First-principles data

NpPd₂Ge₂ (P4/nmm, no. 129); DFT (PBEsol); unit cell volume (Z = 2) 179.7 Å³
Mo₂BC (Cmcm, no. 63); rev-vdW-DF2; unit cell volume (16 atoms) 165.6 Å³
TaMn2 (P63/mmc); CHGNet 0.3.0 (machine-learned potential); unit cell volume 157.4 Å³; number of formula units Z 4
Ba₃LaBiS₆ (R3̄c, no. 167); r2SCAN+rVV10; unit cell volume (hexagonal axes, 66 atoms) 1890 Å³; volume per atom 28.63 Å³
Ti8Se3 (C2/m); r2SCAN meta-GGA; unit cell volume 1459 Å³; number of formula units Z 8
pyrite-type PdS₂ (Pa3̄, no. 205); DFT (PBE); unit cell volume 211.1 Å³; number of formula units Z 4; volume per atom 17.59 Å³
Nb₂Co₆B (Fm3̄m, no. 225); r2SCAN meta-GGA; unit cell volume (Z = 4) 402.8 Å³
RbVOBrCl₃ (P1, no. 1); r2SCAN meta-GGA; unit cell volume (Z = 1) 188.1 Å³